{"formula": "CoPt₂O₆ (cobalt platinum oxide)", "sg": "#162", "xc": "DFT (r2SCAN)", "average cobalt spin moment with its induced spin polarisation included [μB]": 4.99}